DFT results

crystal, method, remark, κL(300 K) [W m-1 K-1]
FeYCoGa amorphous alloy (atomic ratio Fe:Y:Co:Ga = 48:19:17:16), r2SCAN meta-GGA, a learned potential made the glass; this method failed its lab check, 0.65
FeTaB amorphous alloy (atomic ratio Fe:Ta:B = 66:10:24), r2SCAN meta-GGA, a learned potential made the glass; this method failed its lab check, 0.65